Calculated properties

crystal & symmetry & functional & result \\
\hline
KPbMnBr5 & C2/c & r2SCAN+U+rVV10 & unit cell volume (Z = 4) 1140 Å³ \\
Na$_{6}$AgF$_{12}$ & R$\bar{3}$ & r2SCAN meta-GGA & unit cell volume (hexagonal axes, 57 atoms) 783.2 Å³ \\
La$_{3}$AuO$_{6}$ & P2/m & DFT (PBEsol) & unit cell volume (10 atoms) 151.2 Å³; volume per atom 15.12 Å³ \\
Ti$_{2}$Ru$_{3}$P$_{2}$ & R3m & r2SCAN meta-GGA & unit cell volume (hexagonal axes, Z = 3) 296.5 Å³; volume per atom 14.12 Å³ \\
Ga$_{4}$As$_{3}$P & P$\bar{4}$3m & r2SCAN meta-GGA & unit cell volume 176.6 Å³; number of formula units Z 1 \\
YScIn & P4/nmm & PET-OMAD-S (machine-learned potential) & unit cell volume (6 atoms) 156.9 Å³ \\
A15 Zr$_{3}$Sn & - & r2SCAN meta-GGA & unit cell volume 179.0 Å³; number of formula units Z 2; volume per atom 22.37 Å³ \\
Nb$_{2}$Sn & I4/mmm & r2SCAN meta-GGA & unit cell volume (Z = 2) 114.8 Å³ \\
Ba$_{4}$N$_{2}$HI & R$\bar{3}$m & PET-OMat-S (machine-learned potential) & unit cell volume (hexagonal axes, 24 atoms) 688.9 Å³; volume per atom 28.70 Å³ \\
TaSi & Cmcm & r2SCAN meta-GGA & unit cell volume (8 atoms) 121.0 Å³ \\
LaGaWO$_{6}$ & P6$_{3}$/m & r2SCAN meta-GGA & unit cell volume 236.2 Å³; number of formula units Z 2; volume per atom 13.12 Å³ \\
InAl2N3 & Cm & DFT (PBE) & unit cell volume 295.7 Å³; number of atoms in the cell 24 \\
tetragonal BaCoS$_{2}$ & - & PET-OMat-S (machine-learned potential) & unit cell volume (8 atoms) 174.6 Å³ \\
CaScSn$_{6}$ & P4/mmm & r2SCAN meta-GGA & unit cell volume (8 atoms) 203.6 Å³ \\
C8H12O4 & P-1 & vdW-DF3-opt2 & unit cell volume (Z = 1) 188.8 Å³ \\
AgCu$_{4}$NiSn$_{2}$ & R3m & DFT (PBE) & unit cell volume (hexagonal axes) 366.7 Å³; number of formula units Z 3 \\
B20 NiSi & P2$_{1}$3 & SevenNet-l3i5 (machine-learned potential) & unit cell volume 91.74 Å³; number of atoms in the cell 8 \\
La2SbO2 & I4/mmm & MACE-MPA-0 (machine-learned potential) & unit cell volume (10 atoms) 229.0 Å³ \\
Mg$_{5}$Ag$_{6}$ & Immm & r2SCAN meta-GGA & unit cell volume 411.6 Å³; number of formula units Z 2; volume per atom 18.71 Å³ \\
K$_{2}$ZrTaC$_{6}$ & Fm$\bar{3}$m & MACE-MPA-0 (machine-learned potential) & unit cell volume 687.6 Å³; number of atoms in the cell 40 \\
Rb3KZn2F9 & P-3m1 & r2SCAN meta-GGA & unit cell volume (15 atoms) 237.6 Å³ \\
ThOTe & P4/nmm & r2SCANh & unit cell volume (Z = 2) 146.0 Å³; volume per atom 24.34 Å³ \\
zinc-blende MnTe & - & r2SCAN+rVV10 & unit cell volume (8 atoms) 246.8 Å³ \\
Bi-V & - & SevenNet-l3i5 (machine-learned potential) & unit cell volume 63.25 Å³; number of atoms in the cell 2; volume per atom 31.63 Å³ \\